Within PET-MAD-S 1.6 (machine-learned potential), ordered In$_{0.2}$Ga$_{0.8}$P$_{0.4}$Sb$_{0.6}$ in R3m, No. 160 (using the InGa$_4$P$_2$As$_3$ cell parameters) (remark: without LO-TO splitting) is found to have a highest zone-center phonon frequency of 421 cm-1.